AgIn0.5Ga0.5Te2 (space group I-42d, tetragonal), disordered solid solution / r²SCAN+rVV10 / mean nearest neighbour distances (In–Te): 2.80 Å / mean nearest neighbour distances (Ga–Te): 2.64 Å